Simulation summary

Crystal & Symmetry & Functional & Remark & Result \\
\hline
Be1 Cl4 Cu2 & I-42m & DFT-PBEsol & - & volume of the unit cell (Z = 2) 271.6 Å³ \\
S1 Se1 Sn1 & P-3m1 & r²SCAN+D3(BJ) & - & volume of the unit cell 295.1 Å³; number of formula units Z 4 \\
Al2 Ga1 In3 Sb6 & P31m & DFT-HSE06 & - & volume of the unit cell 384.5 Å³; number of formula units Z 1 \\
ScAl2F9 & P-3m1 & DFT-r2SCAN & - & volume of the unit cell (12 atoms) 157.1 Å³ \\
Ti2Nb2CoAl7 & Imm2 & PET-OMat-S (machine-learned potential) & - & volume of the unit cell (Z = 2) 373.2 Å³; volume per atom 15.55 Å³ \\
barium stannate & Pnma & DFT-PBEsol & - & volume of the unit cell 359.3 Å³; number of atoms in the cell 20 \\
Hf1 O8 Si1 Zr2 & I-42m & DFT-r2SCAN & - & volume of the unit cell (Z = 2) 256.1 Å³ \\
Ti3SiC & Pnma & r²SCAN+D3(BJ)-ATM & - & volume of the unit cell 265.8 Å³; number of atoms in the cell 20 \\
K2 O4 Sc1 Y1 & C2/m & r²SCANh & - & volume of the unit cell 236.3 Å³; number of formula units Z 2; volume per atom 14.77 Å³ \\
Ag3 Ge1 & Pm-3m & MS2 & - & volume of the unit cell (Z = 1) 67.16 Å³ \\
lithium hydroxide & P4/nmm & PBE+D3(BJ) & - & volume of the unit cell (Z = 2) 50.49 Å³; volume per atom 8.414 Å³ \\
Fe2Co3Pd & P4mm & SevenNet-0 (machine-learned potential) & doubtful: it relaxed to a cell whose proportions differ from the given one's by over 8% & volume of the unit cell 73.47 Å³; number of atoms in the cell 6 \\
eulytite (bismuth orthosilicate) & - & DFT-PBEsol & - & volume of the unit cell 1091 Å³; number of atoms in the cell 76 \\
anti-Ruddlesden-Popper Na4OI2 & - & DFT-r2SCAN & - & volume of the unit cell 343.4 Å³; number of formula units Z 2 \\
Al1 As3 In2 & P6322 & DFT-r2SCAN & - & volume of the unit cell 260.3 Å³; number of atoms in the cell 12 \\
Sr2SnPtO6 & Fm-3m & rSCAN & - & volume of the unit cell (Z = 4) 513.0 Å³; volume per atom 12.83 Å³ \\
Cd2 Hg2 S1 Se2 Te1 & P1 & PET-OMat-S+D3(BJ) (machine-learned potential) & - & volume of the unit cell 236.3 Å³; number of formula units Z 1; volume per atom 29.54 Å³ \\
NbZr2Zn3 & P4/mmm & DFT-PBEsol & - & volume of the unit cell (6 atoms) 102.3 Å³; volume per atom 17.05 Å³ \\
Pb2 S1 Se2 Sn1 & Cm & DFT-HSE06 & - & volume of the unit cell (Z = 2) 333.6 Å³ \\
nickel monoaluminide & P6/mmm & MACE-MPA-0 (machine-learned potential) & - & volume of the unit cell (Z = 3) 85.42 Å³ \\
titanium(IV) chloride & P2/c & PBE+D3(BJ) & - & volume of the unit cell 246.0 Å³; number of formula units Z 2 \\
α-titanium & P63/mmc & DFT-PBEsol & - & volume of the unit cell 33.35 Å³; number of atoms in the cell 2; volume per atom 16.67 Å³ \\
S1 Te1 Zn2 & P-4m2 & Stillinger-Weber (force field) & - & volume of the unit cell 96.92 Å³; number of formula units Z 1; volume per atom 24.23 Å³ \\
YSeF & P63/mmc & PET-MAD-S 1.6+D3(BJ) (machine-learned potential) & - & volume of the unit cell (12 atoms) 254.4 Å³ \\
Co3 Ge1 Si2 & P3 & DFT-r2SCAN & - & volume of the unit cell (Z = 4) 264.0 Å³ \\
TiNbRh6In4 & Cmmm & DFT-r2SCAN & - & volume of the unit cell 390.0 Å³; number of atoms in the cell 24; volume per atom 16.25 Å³ \\
O24 Pd1 Sr8 Zn15 & Pm & DFT-HSE06 & - & volume of the unit cell (Z = 1) 597.6 Å³ \\
As1 B1 Ba3 O3 & P63/mmc & r²SCAN+rVV10 & - & volume of the unit cell (16 atoms) 362.9 Å³ \\
Al1 C3 Nb4 & P63/mmc & DFT-r2SCAN & - & volume of the unit cell (16 atoms) 207.7 Å³; volume per atom 12.98 Å³ \\
B2 Ba1 Ir5 Ta1 & P4/mmm & DFT-PBE & - & volume of the unit cell 150.7 Å³; number of formula units Z 1 \\
CaAuInGa & C2/m & DFT-PBEsol & - & volume of the unit cell (16 atoms) 337.6 Å³ \\
Co3 Ni2 Pt3 & Pmm2 & EAM (force field) & - & volume of the unit cell 97.83 Å³; number of formula units Z 1; volume per atom 12.23 Å³ \\